Formula	Space group	Functional	Remark	Result
Fe3O2(BO3)	P2/m	r2SCAN+U	the magnetic order is undecided	net moment 0.00 μB/formula unit
Sc₃MnCo₄Ru₄Al₄	P4̄3m	r²SCAN	-	total magnetic moment per formula unit 0.00 μ_B
Lu17Al6MoO36	P1	r²SCAN	the magnetic order is undecided	magnetic moment 3.0 μB/formula unit
ErS	F-43m	GGA-PBE	another spin order may be lower	magnetic moment 2.37 μB/formula unit
MoAu₅	P6̄2m	HISS	another spin order may be lower	total magnetic moment 1.43 μB/formula unit
TiTc₂O₆	Pbcn	r2SCAN+U	-	total magnetic moment per formula unit 0.00 μ_B
Sc₅MnCu₄	P4/mmm	r²SCAN	other calculations of this phase find no net moment	net magnetic moment 3.01 μB per formula unit
Y₁₁HfGe₆Se₆	C2	HSE	-	magnetic moment 0.00 μB/formula unit
B₃SeS₄	P1	HSE06+D3	-	magnetic moment 0.00 μB per formula unit
MnCo	Pm3̄m	v2-sregTM	-	total spin moment 4.05 μB/formula unit
Ac₂ThGeSe₃	Cc	r2SCAN+rVV10	-	net magnetic moment 0.00 μB/formula unit
AgBiI	P3̄m1	optB86b-vdW	-	net magnetic moment 0.00 μB per formula unit